DFT results

1. Cu2MoBr6 (space group R-3), -2.4% biaxial strain in the (0001) plane: optB86b-vdW magnetization M 0.22 Bohr magnetons per atom
2. VCuZn$_{2}$ (space group P4/mmm, no. 123): r2SCAN meta-GGA magnetization M 0.00 Bohr magnetons per atom
3. UB2 (space group P6/mmm): revPBE+D3 magnetization M 0.00 Bohr magnetons per atom
4. Cr$_{2}$As (space group Fm$\bar{3}$m, no. 225): HSE06 hybrid DFT (remark: not the ground state) magnetization M 2.27 Bohr magnetons per atom
5. AmPt (space group Cmcm): r2SCAN meta-GGA magnetization M 3.38 Bohr magnetons per atom
6. KMnP$_{2}$Se$_{7}$ (space group P1, no. 1): r2SCAN+rVV10 magnetization M 0.36 Bohr magnetons per atom
7. Eu (europium) (space group Im$\bar{3}$m, no. 229): DFT (PBEsol) (remark: in its own antiferromagnetic order) magnetization M 0.00 Bohr magnetons per atom
8. Cd$_{3}$IrO$_{6}$ (space group R$\bar{3}$, no. 148): HSE06 hybrid DFT magnetization M 0.00 Bohr magnetons per atom
9. Ca$_{2}$CdF$_{6}$ (space group P$\bar{6}$2m, no. 189): r2SCAN+rVV10 magnetization M 0.00 Bohr magnetons per atom
10. Ca$_{6}$Ni$_{2}$In (space group Immm, no. 71): r2SCAN meta-GGA magnetization M 0.12 Bohr magnetons per atom
11. rhombohedral NaRhF6 (space group R-3): WC magnetization M 0.25 Bohr magnetons per atom
12. PtNi$_{2}$ (space group C2/m, no. 12), (010) facet, thickness t = 3.7 Å: r2SCAN meta-GGA magnetization M 0.73 Bohr magnetons per atom